1. Li2PbSn in P4/mmm: PBE conventional cell volume (Z = 1) 86.30 Å³, volume per atom 21.58 Å³
2. Mg2Bi3Sb3O14 in R-3m, #166: r²SCAN conventional cell volume (hexagonal axes, 66 atoms) 840.8 Å³, volume per atom 12.74 Å³
3. Cd4TeSe3 in P-43m: PET-OMat-S (machine-learned potential) conventional cell volume (8 atoms) 251.6 Å³
4. SrBi4O6Br2 in I4/mmm: r²SCAN+D3(BJ) conventional cell volume 493.9 Å³, number of formula units Z 2